Calculated properties

- monoclinic Ba$_{2}$NdRuO$_{6}$ (100) surface (No. 12), O termination above 2 Ba, from the bulk band edges: DFT-HSE06 (remark: 4f levels left out) CBM depth below vacuum 2.07 eV
- orthorhombic NiVOSeBr (No. 59): DFT-r2SCAN plasma frequency anisotropy ω$_{p}$,mid/ω$_{p}$,max along the principal axes 0.90, integrated solar absorptance A$_{sol}$ of an optically flat surface 74 %, visible light transmittance of a film 200 nm thick 3 %, LSPR quality factor −ε′/ε″ (λ = 555 nm) 0.00, reflectance at 555 nm 18 %, reflectivity difference ΔR between polarisations at λ = 555 nm 6 points
- triclinic Sr$_{12}$BiTa$_{7}$O$_{32}$ (No. 1): DFT-HSE06 formation energy per atom -2.92 eV/atom
- rhombohedral BiAuTe$_{2}$ (No. 166): r2SCAN+rVV10 electron effective mass for density of states calculations 1.0 m₀, electron effective density of states (Nc) at 300 K 2.7e+19 per cm³, energy separation between the two lowest conduction bands 0.73 eV, hole effective mass m$_{p}$* 0.66 m₀, density of states effective mass of holes 3.3 m₀, VB effective density of states at 300 K 1.5e+20 per cm³
- amorphous Ta51Zr49 oxide: r2SCAN+rVV10 (remark: a learned potential made the glass) ρ 6.881 g/cc, modulus of elasticity 114.930 GPa, mean number of nearest neighbours around a cation 6.234, bond length averaged over all bonds 2.058 Å, energy of formation -3.325 eV/atom
- tetragonal Ta$_{6}$Mo (No. 139): DFT-r2SCAN DOS at E$_{F}$ with SOC 1.13 per eV per atom
- monoclinic Hf$_{4}$BSe$_{5}$ (No. 12): DFT-r2SCAN spectral extent of optical hyperbolicity 0.15 eV, average imaginary part of the interband relative permittivity (800–2500 nm) 3.1
- Ti2FeB6 (R-3m): DFT-r2SCAN (remark: without LO-TO splitting) ω$_{max}$(Γ) 893 1/cm
- monoclinic LaSb$_{3}$Se$_{6}$ (001) surface (No. 11): DFT-r2SCAN surface formation energy 0.12 J/m^2
- CrTi2S4 (C2/m): DFT-r2SCAN bulk modulus K 76 GPa
- orthorhombic TlNbO$_{4}$ (No. 30): WC calculated min. direct gap 2.082 eV
- tetragonal VGaAl (No. 139): DFT-r2SCAN mean Bader atomic volume of vanadium 12.2 Å³, mean Bader atomic volume of gallium 22.5 Å³, mean Bader atomic volume of aluminum 10.9 Å³
- orthorhombic LaOS (311) surface (No. 64), O$_{2}$S termination above La$_{4}$S$_{2}$, from the bulk band edges: DFT-HSE06 surface IP 4.76 eV
- CaY2Au4Zn (R-3m): DFT-r2SCAN calculated E$_{gap}$ 0.00 eV
- rhombohedral Na$_{2}$CaPbF$_{6}$ (No. 146): DFT-r2SCAN nearest-neighbour bond length d(Na–F) 2.22 Å, nearest-neighbour bond length d(Ca–F) 2.27 Å, nearest-neighbour bond length d(Pb–F) 2.45 Å
- tetragonal Mn$_{7}$InN$_{2}$ (No. 123): DFT-r2SCAN shear modulus 70.7 GPa, modulus of elasticity 174 GPa, Poisson's ratio (μ) 0.23, mass density 6.72 g/cc, inverse volume compressibility 108 GPa, universal elastic anisotropy index 0.03
- orthorhombic PuO$_{2}$Cl$_{2}$ (No. 62): DFT-r2SCAN m$_{h}$* (∥ a) 3.2 m₀, hole effective mass along the b axis 6.9 m₀, hole mass parallel to the c-axis 7.0 m₀
- trigonal La$_{3}$In$_{2}$Ga (No. 164): DFT-r2SCAN out-of-plane (c-axis) ρλ product 29.90 10⁻¹⁶ Ω m²
- monoclinic Ca$_{3}$Cu$_{4}$Ga$_{2}$ (No. 12): DFT-r2SCAN interband part of Im ε(ω) at a photon energy of 0.5 eV 90, interband part of Im ε(ω) at a photon energy of 0.75 eV 56, interband part of Im ε(ω) at a photon energy of 1 eV 43, interband part of Im ε(ω) at a photon energy of 1.25 eV 24, interband part of Im ε(ω) at a photon energy of 1.5 eV 19, interband part of Im ε(ω) at a photon energy of 2 eV 17
- orthorhombic ZrTi$_{2}$O (No. 65): DFT-r2SCAN average DOS within approximately ±0.2 eV of the Fermi level 0.567 states/eV per atom, average band velocity magnitude at E$_{F}$ 3.146 10⁵ m/s, direction-averaged Drude plasma frequency 3.636 eV, orientation-averaged ρλ product 14.88 10⁻¹⁶ Ω m²
- Ti2Ru3As2 (R3m), N on As's site, site 3a at 0 0 0.25, in the growth that favours it most: r2SCAN with HSE06 band edges (remark: further charges may be stable) defect formation energy of the -2 charge state for E$_{F}$ at the valence band edge 4.99 eV, defect formation energy of the -4 charge state for E$_{F}$ at the valence band edge 6.05 eV
- Fm$\bar{3}$m CoO (100)/Pbcn Rh$_{2}$S$_{3}$ (100) junction: r2SCAN+rVV10 ideal work of separation 0.99 J/m^2, shortest distance across the interface 2.37 Å, potential step due to the interface dipole -1.10 eV
- monoclinic C$_{12}$TeF$_{10}$ (No. 4): r2SCAN+D4 formation energy per atom -0.72 eV/atom
- L21 Ni$_{2}$HfAl (100) surface, a half-occupied layer of Ni termination above HfAl: DFT-r2SCAN surface relaxation Δz of the outer Ni atoms (relative to the slab center, outward positive) -0.23 Å
- orthorhombic BaZnOS (No. 63), valence-band holes: r2SCAN + SOC S (900 K, doping 1e+18 cm⁻³) 654 μV/K, S (900 K, doping 1e+19 cm⁻³) 456 μV/K, S (900 K, doping 1e+20 cm⁻³) 264 μV/K, S (900 K, doping 1e+21 cm⁻³) 116 μV/K
- Ba4AsSe3 (I4/mmm): DFT-HSE06 size of the largest magnetic moment inside any arsenic atomic sphere 0.59 Bohr magnetons
- Dy2O3 (P-3m1), (01-11) surface, ending in O over Dy: DFT-r2SCAN surface relaxation Δz of the outer O atoms (relative to the slab center, outward positive) 0.00 Å
- trigonal WMo$_{2}$Te$_{2}$Se$_{4}$ (No. 156): r2SCAN+rVV10 formation energy per atom -0.52 eV/atom
- tetragonal HfRh$_{6}$Sn (No. 123): DFT-r2SCAN bulk modulus K 231 GPa
- orthorhombic La$_{3}$Al$_{3}$Ge$_{2}$ (No. 63): DFT-r2SCAN average imaginary part of the interband relative permittivity (800–2500 nm) 27
- rhombohedral NaGaNb(PO$_{4}$)$_{3}$ (No. 161): DFT-r2SCAN volume 12.9 Å^3/atom
- pyrochlore Tm$_{2}$V$_{2}$O$_{7}$: r2SCAN+U and HSE06 highest longitudinal-optic (LO) polar mode frequency 747 1/cm